DFT results

DFT-r2SCAN gives orthorhombic ordered Ba₀.₅Ca₀.₅InBi₂ (Imma) (remark: doubtful) a density of states within about 0.4 eV of the Fermi level of 0.351 states/eV per atom.